[r2SCAN] Bi2Te2S in R3m: NLO coefficient d_powder = 265 pm/V, maximum SHG coefficient d for parallel pump and harmonic polarizations = 387 pm/V, Miller's rule coefficient Δ = 0.041 pm/V
[r2SCAN] ordered PbZr₀.₇₅Ti₀.₂₅O₃ in Pm: NLO coefficient d_powder = 5.97 pm/V, maximum SHG coefficient d for parallel pump and harmonic polarizations = 9.38 pm/V, Miller's rule coefficient Δ = 0.060 pm/V
[r2SCAN] tin(II) phosphite in Cc: NLO coefficient d_powder = 1.82 pm/V, maximum SHG coefficient d for parallel pump and harmonic polarizations = 2.45 pm/V, Miller's rule coefficient Δ = 0.118 pm/V
[r2SCAN] wurtzite-stannite CdLi₂GeS₄: NLO coefficient d_powder = 5.34 pm/V, maximum SHG coefficient d for parallel pump and harmonic polarizations = 10.7 pm/V, Miller's rule coefficient Δ = 0.120 pm/V
[r2SCAN] CsSiP₂O₇F in P2₁: NLO coefficient d_powder = 0.28 pm/V, maximum SHG coefficient d for parallel pump and harmonic polarizations = 0.42 pm/V, Miller's rule coefficient Δ = 0.113 pm/V
[r2SCAN] Sr₅B₃O₉Br in C222₁: NLO coefficient d_powder = 0.54 pm/V, maximum SHG coefficient d for parallel pump and harmonic polarizations = 0.74 pm/V, Miller's rule coefficient Δ = 0.067 pm/V
[r2SCAN] lithium zinc antimonide in F-43m: NLO coefficient d_powder = 186 pm/V, maximum SHG coefficient d for parallel pump and harmonic polarizations = 254 pm/V, optical refractive index = 3.529, Miller's rule coefficient Δ = 0.124 pm/V
[r2SCAN] ordered FeAs₀.₅P₁.₅ in Pm: NLO coefficient d_powder = 53.5 pm/V, maximum SHG coefficient d for parallel pump and harmonic polarizations = 112 pm/V, Miller's rule coefficient Δ = 0.009 pm/V
[r2SCAN] HgSrGeSe₄ in Ama2: NLO coefficient d_powder = 19.9 pm/V, maximum SHG coefficient d for parallel pump and harmonic polarizations = 30.2 pm/V, Miller's rule coefficient Δ = 0.104 pm/V
[r2SCAN] In2S5 in Cc: NLO coefficient d_powder = 9.87 pm/V, maximum SHG coefficient d for parallel pump and harmonic polarizations = 14.8 pm/V, Miller's rule coefficient Δ = 0.057 pm/V
[r2SCAN] Zn₂OSe in I-42d: NLO coefficient d_powder = 4.44 pm/V, maximum SHG coefficient d for parallel pump and harmonic polarizations = 6.07 pm/V, Miller's rule coefficient Δ = 0.034 pm/V
[r2SCAN] CuYTe₂ in P3m1: NLO coefficient d_powder = 49.3 pm/V, maximum SHG coefficient d for parallel pump and harmonic polarizations = 61.5 pm/V, Miller's rule coefficient Δ = 0.053 pm/V
[r2SCAN] KZnCO₃F in P-6c2: NLO coefficient d_powder = 0.69 pm/V, maximum SHG coefficient d for parallel pump and harmonic polarizations = 0.99 pm/V, Miller's rule coefficient Δ = 0.215 pm/V
[r2SCAN] Ta₂Ca₃Na₂O₉ in R32: NLO coefficient d_powder = 1.48 pm/V, maximum SHG coefficient d for parallel pump and harmonic polarizations = 2.15 pm/V, Miller's rule coefficient Δ = 0.115 pm/V
[r2SCAN] ordered Ga₀.₇₅Al₀.₂₅N in Pm: NLO coefficient d_powder = 1.46 pm/V, maximum SHG coefficient d for parallel pump and harmonic polarizations = 2.01 pm/V, Miller's rule coefficient Δ = 0.022 pm/V
[r2SCAN] aluminum arsenate in I-4: NLO coefficient d_powder = 0.92 pm/V, maximum SHG coefficient d for parallel pump and harmonic polarizations = 1.26 pm/V, Miller's rule coefficient Δ = 0.424 pm/V
[r2SCAN] Ba4BiPO in I4mm: NLO coefficient d_powder = 18.3 pm/V, maximum SHG coefficient d for parallel pump and harmonic polarizations = 38.8 pm/V, Miller's rule coefficient Δ = 0.053 pm/V